DFT results

formula	symmetry	theory	electron band mass [m_0]
triclinic C16H8F4I2N2O2	P-1, no. 2	r²SCAN+D3(BJ)	1.57